First-principles data

monoclinic Sr<sub>2</sub>PdSb (space group P2<sub>1</sub>/m, no. 11) by r2SCAN+rVV10 → unit-cell volume 246.7 Å³, number of formula units Z 2
monoclinic Sr<sub>2</sub>AuZn (space group P2<sub>1</sub>/m, no. 11) by r2SCAN meta-GGA → unit-cell volume 242.9 Å³, number of formula units Z 2
tetragonal Ir<sub>3</sub>Co (space group I4/mmm, no. 139) by r2SCAN meta-GGA → unit-cell volume (8 atoms) 108.5 Å³
tetragonal CdZnO<sub>2</sub> (space group P-4m2, no. 115) by DFT (PBEsol) → unit-cell volume 55.04 Å³, number of formula units Z 1
hexagonal Zr<sub>7</sub>C<sub>2</sub> (space group P6<sub>3</sub>/mmc, no. 194) by r2SCAN meta-GGA → unit-cell volume 350.8 Å³, number of formula units Z 2
orthorhombic CaGaAlSi (space group Cmcm, no. 63) by r2SCAN meta-GGA → unit-cell volume 321.0 Å³, number of formula units Z 4, volume per atom 20.06 Å³
tetragonal La<sub>2</sub>YSnN (space group P4/mmm, no. 123) by DFT (PBEsol) → unit-cell volume (5 atoms) 121.6 Å³, volume per atom 24.32 Å³
β-germanium(IV) nitride by PET-OMat-S (machine-learned potential) → unit-cell volume 177.8 Å³, number of atoms in the cell 14, volume per atom 12.70 Å³
trigonal PtTeSe (space group P3m1, no. 156) by DFT (PBEsol) (remark: doubtful: it relaxed to a cell whose proportions differ from the given one's by over 8%) → unit-cell volume (3 atoms) 65.64 Å³
monoclinic W<sub>5</sub>Mo<sub>4</sub> (space group C2/m, no. 12) by DFT (PBEsol) → unit-cell volume (Z = 2) 279.5 Å³, volume per atom 15.53 Å³
GaAlP2 (space group P3m1) by GFN1-xTB (tight binding) → unit-cell volume 87.68 Å³, number of formula units Z 1
orthorhombic Mg<sub>2</sub>ZnO<sub>3</sub> (space group Immm, no. 71) by MACE-MPA-0 (machine-learned potential) → unit-cell volume 117.7 Å³, number of formula units Z 2, volume per atom 9.808 Å³
hexagonal Mg<sub>3</sub>N<sub>2</sub> (trimagnesium dinitride) (space group P6<sub>3</sub>/mmc, no. 194) by PET-OMAD-S (machine-learned potential) → unit-cell volume (10 atoms) 126.0 Å³, volume per atom 12.60 Å³
tetragonal BaZn<sub>2</sub>Ga<sub>2</sub> (space group I4/mmm, no. 139) by r2SCAN meta-GGA → unit-cell volume (Z = 2) 219.0 Å³
tetragonal Pb<sub>2</sub>TiTaO<sub>6</sub> (space group P4/mmm, no. 123) by PBE+U → unit-cell volume 131.8 Å³, number of formula units Z 1
monoclinic Li<sub>3</sub>PaSe<sub>4</sub> (space group P2/c, no. 13) by r2SCAN meta-GGA → unit-cell volume (Z = 2) 355.8 Å³
orthorhombic Rb<sub>2</sub>PdP<sub>2</sub> (space group Cmcm, no. 63) by DFT (PBE) → unit-cell volume 597.2 Å³, number of formula units Z 4, volume per atom 29.86 Å³
orthorhombic MoWO<sub>5</sub> (space group Cmmm, no. 65) by PET-OMAD-S (machine-learned potential) → unit-cell volume 489.8 Å³, number of atoms in the cell 28
Li8Pb3 (space group C2/m) by r2SCAN+rVV10+SOC → unit-cell volume 405.6 Å³, number of atoms in the cell 22
tetragonal WFe<sub>4</sub>Pt<sub>5</sub> (space group P4/mmm, no. 123) by r2SCAN meta-GGA → unit-cell volume (10 atoms) 142.1 Å³
orthorhombic Sc<sub>2</sub>Zn (space group Pnma, no. 62) by DFT (PBEsol) → unit-cell volume 237.0 Å³, number of formula units Z 4
tetragonal Co<sub>3</sub>Cu (space group P4/mmm, no. 123) by DFT-LDA → unit-cell volume 41.04 Å³, number of formula units Z 1, volume per atom 10.26 Å³
cubic NbW (space group Pm-3m, no. 221) by MACE-MPA-0 (machine-learned potential) → unit-cell volume 34.11 Å³, number of atoms in the cell 2
C40 NbSi2 (space group P6222) by r2SCAN-L → unit-cell volume 131.6 Å³, number of atoms in the cell 9, volume per atom 14.62 Å³